Calculated properties

## Li2Bi(CO3)(PO4) in No. 4
r2SCAN + SOC results
r2SCAN gap with SOC: 3.49 eV